Simulation summary

Compound; Space group; System; Method; Remark; Result
quadruple perovskite CCTO; -; -; r2SCAN+DMFT at 600 K; -; magnetic ions' share of the states at the poorer edge of the gap by DMFT, taken as 0 if there is no gap or a wide band sets it 39 %
intermetallic V4Co5; I4/mmm; -; r²SCAN; -; "nearest neighbours (V–Co) 2.37 Å; nearest neighbours (Co–Co) 2.44 Å"
PrY3V4O16; C222; -; r²SCAN; -; "energy above hull 6 meV/atom; density 4.38 g/cm³"
amorphous Al61Mg17B14Si8 oxide; -; -; r2SCAN+rVV10; a learned potential made the glass; "Cahill-Pohl minimum thermal conductivity at 300 K 1.3 W/(m K); Cahill-Pohl minimum thermal conductivity at high temperature 1.7 W/(m K); longitudinal speed of sound 7.28 km/s; transverse speed of sound 4.02 km/s"
RbCdCl3 (rubidium cadmium trichloride); Pnma; -; r2SCAN+rVV10; -; distance to the next valence band 0.00 eV
intermetallic CaAg3Al2; P6/mmm; -; r²SCAN; -; "interband ε2 (0.5 eV) 65; interband ε2 (0.75 eV) 48; interband ε2 (1 eV) 39; interband ε2 (1.25 eV) 16; interband ε2 (1.5 eV) 9.7; interband ε2 (2 eV) 13"
intermetallic La2Zn3In3; Pmmm; -; r²SCAN; -; "interband ε2 (0.5 eV) 56; interband ε2 (0.75 eV) 56; interband ε2 (1 eV) 60; interband ε2 (1.25 eV) 54; interband ε2 (1.5 eV) 39; interband ε2 (2 eV) 18"
RbMnAtO6; P312; -; r²SCAN; -; energy of formation -1.09 eV/atom
Ba3MnUS6; R-3c; -; r2SCAN+rVV10; -; energy of formation -2.11 eV/atom
intermetallic NiPd2Cu; I4/mmm; double counting: fixed, bands: r2scan, kelvin: 600; r2SCAN+DMFT at 600 K with a fixed double counting; -; magnetic ions' share of the states at the poorer edge of the gap by DMFT, taken as 0 if there is no gap or a wide band sets it 0.00 %
Ba3SnP3 (barium tin phosphide); P21/c; N_{P} defect, on the 4e position, fractional coordinates 0.34, 0.03, 0.08; HSE06; further charges may be stable; "transition level above valence band (0/-2) 1.01 eV; transition level below conduction band (0/-2) 0.37 eV"
intermetallic La3Au4Zn7; C2/m; -; r²SCAN; -; "nearest neighbours (Au–Zn) 2.62 Å; nearest neighbours (Zn–Zn) 2.64 Å; nearest neighbours (La–Au) 3.09 Å; nearest neighbours (La–Zn) 3.13 Å"
ZrTe2 (zirconium(IV) telluride); R-3m; biaxial ε∥ = +0.5%, (0001) plane; BEEF-vdW; -; calculated band gap 0.00 eV
Ca2ZnSb2 (calcium zinc antimonide); Cmc21; -; r2SCAN+rVV10 shifted to the HSE06 gap; -; "refractive index at long wavelengths 3.32; electronic permittivity 11.0; refractive index at 589 nm 4.08; birefringence at long wavelengths 0.096; birefringence at 589 nm 0.268; onset of direct absorption at 1 per μm 1.06 eV"
ordered Cs1.5Rb0.5PdH2; Amm2; -; HSE06; -; elastic Debye temperature 122.6 K
film of cubic AlP(111)B on antifluorite Na2O(111), fit 3; -; -; r2SCAN+rVV10 with HSE06 band edges; -; "valence offset (film less substrate) 0.277 eV; conduction offset (film less substrate) -1.05 eV"
Mn6Ga2N (manganese gallium nitride); P4/mmm; -; r²SCAN; -; "unscreened plasma energy of free electrons 3.97 eV; least unscreened plasma energy over polarisations 3.47 eV; lowest plasmon 14.82 eV; plasmonic quality −ε1/ε2 at 633 nm 0.03; sunlight absorbed by an opaque piece 45 %; daylight through a 10 nm film 34 %"
K2P3 (potassium phosphide); Fmmm; -; r2SCAN+rVV10; -; "bulk over shear modulus 1.86; longitudinal sound speed 4.22 km/s; transverse sound speed 2.36 km/s; mean sound speed 2.63 km/s; Debye temperature 258 K; minimum lattice thermal conductivity 0.54 W/(m K)"
ZrSe3 monolayer on a TaC(100) electrode; -; -; r2SCAN+rVV10 with HSE06 band edges; "the sheet didn't stay whole; this method failed a lab check: a barrier's change between two contacts, against spectra"; "electron barrier 0.335 eV; hole barrier 0.889 eV"
Rb3InNp3S8 (rubidium indium neptunium sulfide); R-3m; -; r2SCAN+rVV10; -; "mean Bader basin volume (Rb) 28.2 Å³; mean Bader basin volume (In) 16.0 Å³; mean Bader basin volume (Np) 20.4 Å³; mean Bader basin volume (S) 32.4 Å³"
HoGa; Cmcm; -; r²SCAN; -; bulk modulus 75 GPa
BeAs2 (beryllium arsenide); P21/c; -; r2SCAN with spin–orbit coupling; The undoped crystal's own electrons and holes change the coefficient by 10 μV/K or more up to 10¹⁸ per cm³ at 900 K, and the second set's often at heavier doping and lower temperature too. Those values hang on the gap, and on giving electrons and holes the same relaxation time. r2SCAN usually makes a gap too narrow. HSE06 gives these bands a gap of 1.40 eV; "undoped Seebeck coefficient with scattering by density of states (600 K) 398 μV/K; undoped Seebeck coefficient with scattering by density of states (900 K) 233 μV/K"
SmMnO3; Pnma; -; r2SCAN+U; -; mean spins with what they induce (Mn) 4 μB
intermetallic YMg2Ga2; I4/mmm; -; r²SCAN; -; "mean Bader basin volume (Y) 18.4 Å³; mean Bader basin volume (Mg) 7.3 Å³; mean Bader basin volume (Ga) 36.4 Å³"